Simulation summary

- KSc5S8 in C2/m: r²SCAN shifted to the HSE06 gap index of refraction at 589 nm for light polarized 16° from the c-axis 2.55, refractive index at 589 nm in a direction 31° from the a axis 2.64, refractive index nb at 589 nm 2.71
- LuTi5Pt5AuGe6 in #25: r²SCAN mass per unit volume 10.25 g/cm3, energy above the lowest-energy combination of other phases 40 meV atom⁻¹, cohesive energy of the solid 5.51 eV/atom